Simulation summary

According to DFT (r2SCAN), AuNb₆Ta in Amm2 has a lattice constant a of 3.364 Å, a lattice constant b of 9.227 Å, a lattice constant c of 9.214 Å, a density of 10.86 g/cm³ and a mean distance to the nearest neighbour of 2.828 Å. At the DFT-PBEsol level, bcc K shows a longitudinal speed of sound of 2.45 km/s, a transverse speed of sound of 1.20 km/s and a Debye temperature of 90.4 K. Measurements on K (Im-3m) find a longitudinal speed of sound of 2600 m/s, a transverse speed of sound of 1.12 km/s (cubic, 0 K) and a Debye temperature of 91 K (calorimetric, limit T to 0 K). According to DFT (r2SCAN), CrMn2SnN in P4/mmm has a log moment slope with log volume of 0.81 and a hydrostatic bulk modulus of 98.8 GPa. According to DFT (r2SCAN), Ga₃Ni₂Sr₂ in C2/m has a reflectance (450 nm) of 48 %, a reflectance (550 nm) of 49 %, a reflectance (633 nm) of 49 % and a reflectance (650 nm) of 48 %. At the DFT (r2SCAN) level, Ga₃PdSr₂Zn₄ in P-4m2 shows a reflectance (450 nm) of 55 %, a reflectance (550 nm) of 64 %, a reflectance (633 nm) of 61 % and a reflectance (650 nm) of 61 %. According to EAM (force field), AgAu₂Pd₉ in P-3m1 has a volume of 15.2 Å³ per atom. According to DFT (r2SCAN), CoFe₂NPd in P4/mmm has a plasma frequency of 3.39 eV, a rms Fermi velocity of 3.06 ×10⁵ m/s, a resistivity times mean free path of 14.5 ×10⁻¹⁶ Ω m², a lowest plasma frequency of 3.26 eV, a highest plasma frequency of 3.45 eV and a resistivity times mean free path along best axis of 13.8 ×10⁻¹⁶ Ω m². According to r²SCAN+rVV10, Br₈CsNpSn₂ in P-1 has a volume of 37.0 Å³ per atom. At the DFT (r2SCAN) level, BaO₆Rh₂ in P-31m shows a largest spin moment within a sphere of 0.48 μB. According to r²SCAN + SOC, CdHg₂STe₂ in Cmc2₁ (remark: The undoped crystal's own electrons and holes change the coefficient by 10 μV/K or more up to 10¹⁸ per cm³ at 300 K, up to 10¹⁹ at 600 K and up to 10²⁰ at 900 K, and the second set's often at heavier doping and lower temperature too. Those values, of which some even have their sign reversed, hang on the gap, and on giving electrons and holes the same relaxation time. r2SCAN usually makes a gap too narrow. HSE06 gives these bands a gap of 0.47 eV) has a undoped Seebeck coefficient with scattering by density of states (300 K) of -112 μV/K, a undoped Seebeck coefficient with scattering by density of states (600 K) of -57 μV/K and a undoped Seebeck coefficient with scattering by density of states (900 K) of -46 μV/K. According to r²SCAN+rVV10, HgO₈Tc₂Y in P-3m1 has a site moments (Tc) of 0.20 μB. At the hybrid DFT (HSE06) level, Rb(O2)F2 in P-1 shows a sizes of the largest moments within atomic spheres (O) of 0.32 μB. According to r²SCAN with HSE06 band edges, a tantalum vacancy in NaO₈Ta₃ in Ibam (Wyckoff 8j, x = 0.24, y = 0.26, z = 0) (remark: further charges may be stable) has a unpaired electrons (charge +3) of 0.00, a unpaired electrons (charge +2) of 1, a unpaired electrons (charge 0) of 1, a unpaired electrons (charge -1) of 0.00 and a unpaired electrons (charge -5) of 0.00. At the DFT (r2SCAN) level, Ca₂MgPt₂ in Immm shows a rms displacement along one axis at 298 K (Ca) of 0.097 Å, a rms displacement along one axis at 298 K (Mg) of 0.100 Å and a rms displacement along one axis at 298 K (Pt) of 0.093 Å. According to PBEsol+DMFT, Ni₅Pt₄ in I4/mmm has a largest lasting moment of a d shell in the paramagnet of 0.355 μB, a largest instantaneous moment of a d shell of 1.061 μB and a mass enhancement of the quasiparticles of 1.745. At the r²SCAN+rVV10 level, C₈H₂₀N₂NiO₆ in P2₁/c shows a net magnetic moment of 0.05 μB per atom. At the HSE06 + SOC level, Pd₂Sb in Cmc2₁ shows a undoped Seebeck coefficient with scattering by density of states (300 K) of -6 μV/K, a undoped Seebeck coefficient with scattering by density of states (600 K) of -11 μV/K and a undoped Seebeck coefficient with scattering by density of states (900 K) of -15 μV/K. At the DFT (r2SCAN) level, a neutral rhodium vacancy in BMg₈Rh₄ in Fd-3m (Rh-rich chemical potentials) shows a unrelaxed formation energy of 2.03 eV and a change of net moment of 0.0 μB. At the DFT (r2SCAN) level, 99Ru Mössbauer spectroscopy of B₆RuZr₂ in Pbam shows an isomer shift against Ru metal (Ru) of -0.27 mm/s, a quadrupole coupling (Ru) of -0.22 mm/s, a field gradient Vzz (Ru) of -2.86 ×10²¹ V/m² and a field gradient's asymmetry (Ru) of 0.09. At the r²SCAN+rVV10 with HSE06 band edges level, Fm-3m NaBr(100) on Fd-3m CoAl2O4(100) shows a valence offset (film less substrate) of -0.696 eV and a conduction offset (film less substrate) of -0.447 eV. At the r²SCAN shifted to the HSE06 gap level, Nd2ZrSe5 in Pnma shows a refractive index at 589 nm (along a) of 3.46, a refractive index at 589 nm (along b) of 3.67 and a refractive index at 589 nm (along c) of 3.45. According to r²SCAN+SOC, GaSnTi₄ in P-6m2 (-4.5% (11-20) biaxial strain) has a calculated band gap of 0.00 eV. According to r²SCAN with HSE06's shift, non-crystalline (TiO₂)₀.₆₄₉(La₂O₃)₀.₂₁₆(Nb₂O₅)₀.₁₃₅ (remark: a learned potential made the glass) has a calculated Tauc gap of 4.288 eV and a refractive index at 633 nm of 2.197. According to DFT (r2SCAN), Al₂MnNi₃ in P-3m1 has a width of hyperbolic range of 0.00 eV and a mean interband ε2 from 800 to 2500 nm of 41.